First-principles data

| Formula | Space group | Functional | Plasma frequency ωp of the free electrons [eV] |
|---|---|---|---|
| Pd6SbTe2 | I4mm | r2SCAN, from the optical spectrum | 4.05 |